Computed values

r2SCAN+rVV10 gives amorphous HfO<sub>2</sub>-SiO<sub>2</sub> (46 mol% SiO<sub>2</sub>, balance HfO<sub>2</sub>) (remark: a learned potential made the glass) a material density of 5.881 g cm⁻³, a Young's modulus E of 97.532 GPa, an average cation coordination number of 5.110, an avg. bond length of 1.927 Å and a formation energy E<sub>f</sub> of -3.324 eV atom⁻¹.

GGA-PBEsol gives a germanium substitutional on nitrogen in La<sub>4</sub>NS<sub>3</sub>Cl<sub>3</sub> [P6<sub>3</sub>mc, #186] (1 in 4) a total spin magnetic moment of the cell of 1 Bohr magnetons and a maximum atom-resolved spin moment of 0.318 Bohr magnetons.

r2SCAN+rVV10 predicts that Sr5P8 [C2/m] has a ΔH<sub>f</sub> of -1.1 eV atom⁻¹.

r2SCAN+DMFT at 600 K with a fixed double counting predicts that Fe<sub>5</sub>Pd [P4/mmm, #123] (double counting: fixed, bands: r2scan, kelvin: 600) has a relative resistivity variation (assumed scattering rate 1/τ → 0.1/τ) of 6 %, a thermoelectric power factor S²σ of the paramagnetic phase at 600 K from DMFT of 0.2 μW/(cm K²) and a paramagnetic DMFT electronic thermal conductivity at 600 K of 16.4 W/mK.

r²SCAN gives CoRuSb<sub>4</sub> [P2/m, #10] an elastic modulus c<sub>11</sub> of 230 GPa, an elastic modulus c<sub>12</sub> of 81.5 GPa, an elastic modulus c<sub>13</sub> of 66.1 GPa, an elastic modulus c<sub>22</sub> of 175 GPa, an elastic modulus c<sub>23</sub> of 37.3 GPa and an elastic modulus c<sub>33</sub> of 269 GPa.

PBEsol on HSE06 bands+SOC gives SnGeO<sub>4</sub> [Cmmm, #65] (-1.5% biaxial strain in the (001) plane) a 300 K electron mobility averaged over x, y and z of 386.9 cm² V⁻¹ s⁻¹, a 300 K electron mobility averaged within the strain plane of 343.8 cm² V⁻¹ s⁻¹ and an out-of-plane electron mobility at 300 K under in-plane strain of 473.2 cm² V⁻¹ s⁻¹.

r²SCAN predicts that LaIr<sub>2</sub>Al<sub>3</sub> [P6/mmm, #191] has a per-atom electron population of the occupied Al(3p) states of 2.1 and a mean energy of the filled aluminum 3p states measured from the Fermi level of -3.97 eV.

r2SCAN+rVV10 predicts that R-3m Ti8C5(0001) on R3m MoS2(0001) (remark: this method failed a lab check: work of separation) has an interfacial work of separation of 3.29 J/m².

r2SCAN with HSE06 band edges predicts that an aluminum substitutional on germanium in BeZnGe<sub>2</sub>As<sub>4</sub> [I-4, #82] (site 2b at 0 0 0.5) has a (0/1-) acceptor level above the valence band of 0.03 eV and a (0/1-) acceptor level below the conduction band of 1.28 eV.

r²SCAN predicts that Y<sub>6</sub>Pd<sub>13</sub>Ga<sub>4</sub> [Im-3m, #229] has an elastic modulus c<sub>11</sub> of 166 GPa, an elastic modulus c<sub>12</sub> of 104 GPa and an elastic modulus c<sub>44</sub> of 58.7 GPa.

r²SCAN predicts that the BaIrPdIn<sub>2</sub>(1 0 0) surface [P4/nmm, #129] (7.0 Å film) has an E<sub>surf</sub> of 0.9 J/m².

r²SCAN predicts that ErRh₂Si₂ [I4/mmm, no. 139] has a C<sub>abs</sub>/V of a small sphere in water (400–700 nm) of 22 μm²/μm³ and a C<sub>abs</sub>/V of a small sphere in water (700–1350 nm) of 4.8 μm²/μm³.

r²SCAN predicts that Sc<sub>2</sub>CuN [Cmcm, #63] has a C<sub>abs</sub>/V of a small sphere in water (400–700 nm) of 19 μm²/μm³ and a C<sub>abs</sub>/V of a small sphere in water (700–1350 nm) of 6.4 μm²/μm³.

r²SCAN gives Hf5NbZn4 [P4/mmm] a closest Hf–Zn contact distance of 2.85 Å and a closest Hf–Nb contact distance of 2.92 Å.

r²SCAN predicts that BaTi<sub>6</sub>O<sub>13</sub> [P-1, #2] has an average vibrational frequency of the barium atoms of 86 cm⁻¹, an average vibrational frequency of the titanium atoms of 301 cm⁻¹ and an average vibrational frequency of the oxygen atoms of 436 cm⁻¹.

r2SCAN+rVV10 shifted to the HSE06 gap predicts that C7H17NO2Si [P21] has a lowest photon energy with direct absorption coefficient α<sub>dir</sub> ≥ 1 μm⁻¹ of 6.85 eV, a theoretical absorption onset energy minus bandgap of 0.32 eV, a lowest photon energy with direct absorption coefficient α<sub>dir</sub> ≥ 10 μm⁻¹ of 7.55 eV, a coefficient of direct absorption for 589 nm light of 0.00 per μm and a η<sub>max</sub> of an ideal 0.5 μm thick solar cell (direct transitions only) of 0.0 %.